Computed values

## monoclinic KNd(SO4)2·H2O (space group P21/c, no. 14), N_{O}, Wyckoff position 4e (0.3, 0.54, 0.53), at the chemical potential limit most favorable to the defect
r²SCAN with HSE06 band edges results
defect formation energy at mid-gap: 3.13 eV

## Lu5YO9 (space group P3m1)
PBEsol results
Debye temperature derived from elastic moduli: 320.7 K

## Na3MnZr2Se6 (space group C2/m)
r2SCAN results
electronic DOS at the Fermi energy: 0.30 per eV per atom

## cubic ScNi5 (space group F-43m, no. 216)
HSE06 results
theoretical band gap: 0.0 eV

## orthorhombic BiMgZnInO6 (space group Pna21, no. 33)
HSE06 results
theoretical band gap: 2.2 eV

## La4PNS2 (space group P2/m)
r2SCAN results
electronic DOS at the Fermi energy: 0.34 per eV per atom

## monoclinic La3AsO3 (space group C2/m, no. 12), at T = 300 K
r2SCAN results
lattice thermal conductivity: 2.6 W/(m·K)
isotopically pure lattice thermal conductivity: 2.6 W/(m·K)
lattice thermal conductivity κ_L for 100 nm grains: 2.1 W/(m·K)
thermal diffusivity α (lattice only): 1.5 mm²/s
heat capacity at constant volume (C_v): 1.76 MJ/(m³ K)
heat-capacity-weighted anharmonic phonon linewidth as a percentage of frequency: 3.0

## film of hexagonal MoTe2(0001) on rhombohedral CdCN2(11-20)
r²SCAN+rVV10 with HSE06 band edges results
hole barrier from the film into the substrate: 0.06 eV
electron barrier from the substrate into the film: -2.33 eV